First-principles data

* platinum digermanide (P-1, triclinic): r²SCAN states at the Fermi level per eV per atom of its element (Pt 5d) 0.19, states at the Fermi level per eV per atom of its element (Ge 4s) 0.061, states at the Fermi level per eV per atom of its element (Ge 4p) 0.22
* TaNi15Sb4 (P4/mmm, tetragonal): r²SCAN states at the Fermi level per eV per atom of its element (Ta 5d) 0.41, states at the Fermi level per eV per atom of its element (Ni 3d) 0.69, states at the Fermi level per eV per atom of its element (Sb 5s) 0.023, states at the Fermi level per eV per atom of its element (Sb 5p) 0.50
* PaReAl2 (P21/m): r²SCAN states at the Fermi level per eV per atom of its element (Pa 6d) 0.45, states at the Fermi level per eV per atom of its element (Pa 5f) 1.00, states at the Fermi level per eV per atom of its element (Re 5d) 0.41, states at the Fermi level per eV per atom of its element (Al 3p) 0.17
* Mg3Ag2Al4 (C2/m, monoclinic): r²SCAN states at the Fermi level per eV per atom of its element (Ag 4d) 0.037, states at the Fermi level per eV per atom of its element (Al 3p) 0.34
* ordered Hf0.75Ti0.25Pt (Pm, monoclinic): r²SCAN states at the Fermi level per eV per atom of its element (Hf 5d) 0.68, states at the Fermi level per eV per atom of its element (Ti 3d) 1.10, states at the Fermi level per eV per atom of its element (Pt 5d) 0.11
* KRh2SbP (I4mm): r²SCAN states at the Fermi level per eV per atom of its element (Rh 4d) 0.28, states at the Fermi level per eV per atom of its element (Sb 5s) 0.004, states at the Fermi level per eV per atom of its element (Sb 5p) 0.42, states at the Fermi level per eV per atom of its element (P 3p) 0.24
* NiZn3 (Pm-3m): r²SCAN states at the Fermi level per eV per atom of its element (Ni 3d) 0.50, states at the Fermi level per eV per atom of its element (Zn 3d) 0.008
* YPd6Sn4 (P-6m2, hexagonal): r²SCAN states at the Fermi level per eV per atom of its element (Y 4d) 1.20, states at the Fermi level per eV per atom of its element (Pd 4d) 0.31, states at the Fermi level per eV per atom of its element (Sn 5s) 0.058, states at the Fermi level per eV per atom of its element (Sn 5p) 0.54
* La6As3TeS2 (C2/m): r2SCAN+rVV10 states at the Fermi level per eV per atom of its element (S 3p) 0.053
* YRh4B4 (P4_2/n, tetragonal): r²SCAN states at the Fermi level per eV per atom of its element (Y 4d) 0.30, states at the Fermi level per eV per atom of its element (Rh 4d) 0.31, states at the Fermi level per eV per atom of its element (B 2p) 0.12
* Ag2TaBr8 (P2/m, monoclinic): r2SCAN+rVV10 states at the Fermi level per eV per atom of its element (Ag 4d) 0.22, states at the Fermi level per eV per atom of its element (Ta 5d) 0.028, states at the Fermi level per eV per atom of its element (Br 4p) 0.13
* Ti6NbIn5 (Cmmm, orthorhombic): r²SCAN states at the Fermi level per eV per atom of its element (Ti 3d) 1.18, states at the Fermi level per eV per atom of its element (Nb 4d) 0.63, states at the Fermi level per eV per atom of its element (In 5s) 0.014, states at the Fermi level per eV per atom of its element (In 5p) 0.19
* VRh5Zn2 (I4/mmm): r²SCAN states at the Fermi level per eV per atom of its element (V 3d) 0.92, states at the Fermi level per eV per atom of its element (Rh 4d) 0.55, states at the Fermi level per eV per atom of its element (Zn 3d) 0.017
* Y2W2C3 (C2/m, monoclinic): r²SCAN states at the Fermi level per eV per atom of its element (Y 4d) 0.42, states at the Fermi level per eV per atom of its element (W 5d) 0.60, states at the Fermi level per eV per atom of its element (C 2p) 0.11
* Sc5AlSb2 (I4/mcm, tetragonal): r²SCAN states at the Fermi level per eV per atom of its element (Sc 3d) 0.89, states at the Fermi level per eV per atom of its element (Al 3p) 0.18, states at the Fermi level per eV per atom of its element (Sb 5s) 0.007, states at the Fermi level per eV per atom of its element (Sb 5p) 0.064
* Ca3HfRh4 (P4/mmm, tetragonal): r²SCAN states at the Fermi level per eV per atom of its element (Ca 3d) 0.17, states at the Fermi level per eV per atom of its element (Hf 5d) 0.36, states at the Fermi level per eV per atom of its element (Rh 4d) 0.37